Calculated properties

Formula; Symmetry; Method; Remark; Result
AuPdPt₂Mg₄; #166; rev-vdW-DF2; doubtful: the cell isn't fully relaxed; "unit cell volume (hexagonal axes) 392.3 Å³; number of atoms in the cell 24"
AlCuBPN₄; #82; r²SCAN; -; unit cell volume (16 atoms) 137.3 Å³
Ruddlesden–Popper TiNdNaO₄; #113; r²SCAN; -; "cell volume 361.5 Å³; number of atoms in the cell 28"
PtCu; #51; EAM (force field); -; "conventional cell volume 50.85 Å³; number of atoms in the cell 4"
rocksalt SnSe; -; revTPSS; -; "volume of the unit cell 214.9 Å³; number of formula units Z 4; volume per atom 26.86 Å³"
HfTaV2Ge2; P4mm; r²SCAN; -; "volume of the unit cell 94.36 Å³; number of formula units Z 1"
HfAgKTe₃; #11; r2SCAN+rVV10; -; "volume of the conventional unit cell (Z = 2) 363.5 Å³; volume per atom 30.29 Å³"
NiY₂KC₅; #31; r²SCAN; -; volume of the unit cell (18 atoms) 291.1 Å³
Zr2NbTe2; I4/mmm; r2SCAN+D3(BJ); -; unit-cell volume (Z = 2) 242.5 Å³
body-centered cubic Mo; -; EAM (force field); -; cell volume (2 atoms) 31.26 Å³
alpha-tetrathiafulvalene (C6H4S4); P21/c; rVV10; -; "unit cell volume 380.4 Å³; number of atoms in the cell 28"
InLaPo₂; #38; r²SCAN; -; "volume of the conventional unit cell 270.3 Å³; number of formula units Z 2"
Ag2BiCuSe4; I-4; GGA-PBEsol; -; volume of the conventional unit cell (16 atoms) 411.2 Å³
Cd₃Mg₃SeTe₅; #156; r²SCAN; -; "unit cell volume 400.2 Å³; number of formula units Z 1; volume per atom 33.35 Å³"
BaSr2In; P4mm; GGA-PBEsol; -; unit cell volume (4 atoms) 176.4 Å³
As₂Ir₂O₇; #227; LDA; -; "unit cell volume 934.6 Å³; number of atoms in the cell 88"
AuBaGe₃; #107; r2SCAN+rVV10; -; unit cell volume (10 atoms) 223.8 Å³
dry ice (CO₂); -; MACE-MPA-0+D3(BJ) (machine-learned potential); -; "unit-cell volume 208.0 Å³; number of atoms in the cell 12"
ZnMg₃O₄; #139; rigid-ion Morse (force field); -; "cell volume V 150.5 Å³; number of formula units Z 2"
CoSiC₄O₄F₃; #64; r2SCAN+U+rVV10; -; unit-cell volume (Z = 8) 1542 Å³
CdSbS₂Cl; #12; r²SCAN; -; unit cell volume (20 atoms) 485.6 Å³
LiGeBr₃; #62; r2SCAN+rVV10; -; unit-cell volume (20 atoms) 506.6 Å³
maldonite (BiAu₂); -; r²SCAN; -; "unit cell volume 517.0 Å³; number of atoms in the cell 24"
SnZnNi₁₄; #123; r²SCAN; -; volume of the conventional unit cell (Z = 1) 179.2 Å³